When the (10-10) NiCo5 surface (No. 189) (7.4 Å thick) is calculated with PBEsol+DMFT, the electronic specific-heat coefficient γ is 221.88 mJ/(mol K²). When ScBiS3 (No. 161) is calculated with r²SCAN, the vibrational entropy S_vib at T = 50 K is 21.5 J/(mol K), the vibrational entropy S_vib at T = 100 K is 58.5 J/(mol K), the vibrational entropy S_vib at T = 200 K is 122.0 J/(mol K), the vibrational entropy S_vib at T = 298 K is 166.0 J/(mol K), the vibrational entropy S_vib at T = 600 K is 250.0 J/(mol K) and the vibrational entropy S_vib at T = 1000 K is 313.0 J/(mol K). When Sn2Cu4S5 (No. 166) is calculated with r²SCAN, the E_above_hull is 119 meV atom⁻¹, the cohesive energy (E_coh) is 3.64 eV per atom, the DOS at the Fermi level is 0.49 per eV per atom, the band-structure Sommerfeld coefficient γ_band is 12.9 mJ/(mol K²), the calculated density is 5.21 g/cm3 and the formation energy E_f calculated with spin–orbit coupling (SOC) is -0.282 eV per atom. When Pd5CaGe2 (No. 71) is calculated with r²SCAN, the E_above_hull is 28 meV atom⁻¹, the cohesive energy (E_coh) is 4.42 eV per atom, the DOS at the Fermi level is 0.40 per eV per atom, the band-structure Sommerfeld coefficient γ_band is 7.52 mJ/(mol K²) and the calculated density is 8.61 g/cm3. When InAg2BaTe4 (No. 121) is calculated with r2SCAN+rVV10, the E_above_hull is 55 meV atom⁻¹, the cohesive energy (E_coh) is 3.32 eV per atom, the DOS at the Fermi level is 0.43 per eV per atom, the band-structure Sommerfeld coefficient γ_band is 8.00 mJ/(mol K²), the calculated density is 6.26 g/cm3 and the formation energy E_f calculated with spin–orbit coupling (SOC) is -0.665 eV per atom. We ran r²SCAN on Cu6LuO8 (No. 225) and found that its E_above_hull is 44 meV atom⁻¹, its cohesive energy (E_coh) is 4.61 eV per atom, its DOS at the Fermi level is 0.09 per eV per atom, its band-structure Sommerfeld coefficient γ_band is 3.3 mJ/(mol K²) and its calculated density is 5.86 g/cm3. We ran r2SCAN, harmonic, at constant volume on La2Si3O9 (P63/m) and found that its harmonic heat capacity CV at 298 K (r2SCAN) is 237 J/(mol K). When ordered LaNiGe0.5Si0.5 (No. 187) is calculated with r²SCAN, the E_above_hull is 46 meV atom⁻¹, the cohesive energy (E_coh) is 5.02 eV per atom, the DOS at the Fermi level is 0.98 per eV per atom, the band-structure Sommerfeld coefficient γ_band is 6.93 mJ/(mol K²) and the calculated density is 6.56 g/cm3. We ran r²SCAN on BaMg4Ga2 (Cmmm) and found that its E_above_hull is 21 meV atom⁻¹, its cohesive energy (E_coh) is 2.35 eV per atom, its DOS at the Fermi level is 0.46 per eV per atom, its band-structure Sommerfeld coefficient γ_band is 7.63 mJ/(mol K²) and its calculated density is 3.56 g/cm3. We ran r²SCAN on NiRuSc2 (No. 123) and found that its absolute entropy at 298.15 K is 121.68 J/(mol K). When La2Zn4SnGe3 (P-4m2) is calculated with r²SCAN, the E_above_hull is 65 meV atom⁻¹, the cohesive energy (E_coh) is 3.33 eV per atom, the DOS at the Fermi level is 0.31 per eV per atom, the band-structure Sommerfeld coefficient γ_band is 7.3 mJ/(mol K²), the calculated density is 7.00 g/cm3 and the formation energy E_f calculated with spin–orbit coupling (SOC) is -0.467 eV per atom. When rock salt yttrium(III) phosphide (YP) (No. 225) is calculated with r²SCAN, the E_above_hull is 0.0 meV atom⁻¹, the cohesive energy (E_coh) is 5.62 eV per atom, the DOS at the Fermi level is 0.07 per eV per atom, the band-structure Sommerfeld coefficient γ_band is 0.34 mJ/(mol K²) and the calculated density is 4.34 g/cm3. Experimentally, it has a cohesive energy of 1051 kJ/mol (heats of formation) and a density of 4.388 g/cm³ (X-ray).